Calculated properties

According to DFT-r2SCAN, BeAs2 in C2/c has a Fröhlich α for holes of 0.016 and an electron polaron coupling constant α of 0.021.